First-principles data

At the rev-vdW-DF2 level, trigonal Hf1 S6 Se2 Sn3 [P3m1, no. 156] (under biaxial strain of -1.5% in the (10-10) plane) shows a strain energy E_s of 3.006 meV per atom and an average in-plane stress (σ_xx + σ_yy)/2 (tensile > 0) of -1.306 GPa.

At the vdW-DF3-opt2 level, tetragonal Hf1 O4 Sn1 [I-4m2, no. 119] (under biaxial strain of +1.6% in the (110) plane) shows a strain energy E_s of 3.690 meV per atom and an average in-plane stress (σ_xx + σ_yy)/2 (tensile > 0) of 2.667 GPa.

At the GGA-PBEsol level, tetragonal Ce1 Co1 Ge1 H1 [P4/nmm, no. 129] (under biaxial strain of -2.4% in the (110) plane, other dimensions fixed) shows a strain energy E_s of 14.49 meV per atom and an average in-plane stress (σ_xx + σ_yy)/2 (tensile > 0) of -6.905 GPa.

At the GGA-PBEsol level, orthorhombic ordered In0.75Al0.25As0.5Sb0.5 [Cmm2, no. 35] (uniaxially strained by +1% along [010], zero transverse strain) shows a strain energy E_s of 0.808 meV per atom and a uniaxial stress σ (positive in tension) of 0.878 GPa.